Calculated properties

With DFT-r2SCAN, we obtain for Gd2ZnPo2O6(SO4)2 [P-1] an energy separation to the next valence band of the same spin of 0.62 eV.
Calculations on Pb2FePaO8 [Cmmm] with DFT-r2SCAN yield an energy separation to the next valence band of the same spin of 0.16 eV.